First-principles data

formula; space group; functional; remark; result
AgCuSe₄SnZn; I4̄; r2SCAN+rVV10; -; "cell volume V 388.5 Å³; number of atoms in the cell 16"
Hg₃Mg₂SSe₄; Cm; r2SCAN meta-GGA; -; "cell volume V 549.6 Å³; number of formula units Z 2"
CeNiBC; P4/nmm; r2SCAN meta-GGA; -; "cell volume V 100.2 Å³; number of formula units Z 2"
beta1-Cu3Al; Fm-3m; DFT-LDA; -; cell volume V (Z = 4) 183.3 Å³
AuMg₄Pd₅; P4/mmm; DFT (PBEsol); -; "cell volume V (10 atoms) 155.8 Å³; volume per atom 15.58 Å³"
ScAlO3; R3c; DFT (PBEsol); -; "cell volume V (hexagonal axes) 292.6 Å³; number of formula units Z 6"
Co₃MoNi₃; P2₁/m; r2SCAN meta-GGA; -; cell volume V (28 atoms) 314.2 Å³
Ge₂RuTi₂; P4/mbm; r2SCAN meta-GGA; -; "cell volume V 154.0 Å³; number of formula units Z 2; volume per atom 15.40 Å³"
CuMgO₇P₂; C2/c; MACE-MPA-0 (machine-learned potential); -; "cell volume V 494.8 Å³; number of formula units Z 4; volume per atom 11.25 Å³"
Ba₂O₆ScZr; Fm3̄m; r2SCAN meta-GGA; -; "cell volume V 592.5 Å³; number of atoms in the cell 40"
InSbS4; I-4; SCAN; -; "cell volume V 339.4 Å³; number of atoms in the cell 12"
p-chloranil (C₆Cl₄O₂); -; SevenNet-l3i5+D3(BJ) (machine-learned potential); -; cell volume V (Z = 2) 411.3 Å³
C₂Cr₄Ge₃La₂Si; I4mm; DFT (PBEsol); -; "cell volume V 350.9 Å³; number of formula units Z 2"
Ag₄Cu₃F₁₀; I4/mmm; r2SCAN meta-GGA; -; "cell volume V 434.5 Å³; number of atoms in the cell 34; volume per atom 12.78 Å³"
PbS₄Sn₂Zn; Cm; r2SCAN+rVV10+SOC; -; "cell volume V 397.8 Å³; number of atoms in the cell 16; volume per atom 24.86 Å³"
CN₄Ta₃Ti₂; P3m1; DFT-LDA; doubtful; cell volume V (Z = 1) 102.2 Å³